DFT results

1. Ag-Zn-Ga compound Ag4ZnGa (space group Pmm2, No. 25): r2SCAN lightness (L*) 88, redness (a*) 4, b* 4, C* (CIELAB color) 6
2. DyPt2Si (dysprosium platinum silicide) (space group Pnma, No. 62): r2SCAN lightness (L*) 77, redness (a*) -2, b* 3, C* (CIELAB color) 3
3. Sr-La-Pt compound SrLa2Pt (space group R3m, No. 160): r2SCAN lightness (L*) 79, redness (a*) 0.00, b* 8, C* (CIELAB color) 8
4. La2PdAu2 (space group C2/m): r2SCAN lightness (L*) 73, redness (a*) 7, b* 9, C* (CIELAB color) 11
5. TiNbSi (space group P-62m): r2SCAN lightness (L*) 82, redness (a*) -2, b* 17, C* (CIELAB color) 17
6. Mg-Pd-Sn compound Mg2PdSn (space group P4/mmm, No. 123): r2SCAN lightness (L*) 93, redness (a*) -3, b* 15, C* (CIELAB color) 15
7. Sc-Mg-Zr compound ScMg2Zr (space group P4mm, No. 99): r2SCAN lightness (L*) 83, redness (a*) -1, b* 1, C* (CIELAB color) 2
8. La2GeS (space group R-3m, No. 166): r2SCAN+rVV10 lightness (L*) 62, redness (a*) 5, b* -3, C* (CIELAB color) 5
9. Mn-Au-Zn compound MnAu5Zn4 (space group P4/mmm, No. 123): r2SCAN lightness (L*) 85, redness (a*) 5, b* 4, C* (CIELAB color) 7
10. Nb-W-Ir compound Nb4WIr5 (space group P4/mmm, No. 123): r2SCAN lightness (L*) 80, redness (a*) -3, b* -3, C* (CIELAB color) 4
11. Ba-Ag-Sn compound Ba2AgSn7 (space group P-4m2, No. 115): r2SCAN lightness (L*) 82, redness (a*) 1, b* 1, C* (CIELAB color) 2
12. Zr3InS (zirconium indium sulfide) (space group C2/m, No. 12): r2SCAN lightness (L*) 76, redness (a*) 0.00, b* 5, C* (CIELAB color) 5
13. ordered YAs0.8P0.2 (space group I4/m, No. 87): r2SCAN lightness (L*) 66, redness (a*) 1, b* 0.00, C* (CIELAB color) 2
14. Ni2PdCu (space group P4/mmm): r2SCAN lightness (L*) 84, redness (a*) 0.00, b* 5, C* (CIELAB color) 5
15. Pd5Au6Bi (space group Immm): r2SCAN lightness (L*) 82, redness (a*) 1, b* 6, C* (CIELAB color) 6
16. Mg-Rh-Bi compound Mg4Rh2Bi5 (space group P2/m, No. 10): r2SCAN lightness (L*) 86, redness (a*) 0.00, b* 7, C* (CIELAB color) 7
17. Ca2NiRuSi2 (calcium nickel ruthenium silicide) (space group P-4m2, No. 115): r2SCAN lightness (L*) 76, redness (a*) -3, b* 15, C* (CIELAB color) 15
18. AgPd2S4 (silver palladium sulfide) (space group Fd-3m, No. 227): r2SCAN lightness (L*) 76, redness (a*) 1, b* 4, C* (CIELAB color) 4
19. BaCuTe2S4 (space group I-42m, No. 121): r2SCAN lightness (L*) 64, redness (a*) 8, b* 5, C* (CIELAB color) 10
20. ZnAl (space group Cm): r2SCAN lightness (L*) 91, redness (a*) -2, b* -5, C* (CIELAB color) 6
21. YAu3Si2 (yttrium gold silicide) (space group C2/m, No. 12): r2SCAN lightness (L*) 77, redness (a*) 1, b* 4, C* (CIELAB color) 4
22. Zr-Rh-Pt compound Zr7Rh2Pt2 (space group Imm2, No. 44): r2SCAN lightness (L*) 79, redness (a*) 1, b* 4, C* (CIELAB color) 5
23. Ca2Rh (space group I4/mmm): r2SCAN+rVV10 lightness (L*) 78, redness (a*) 3, b* 1, C* (CIELAB color) 3
24. AgGa9Al2 (space group C2/m): r2SCAN lightness (L*) 93, redness (a*) 0.00, b* -1, C* (CIELAB color) 1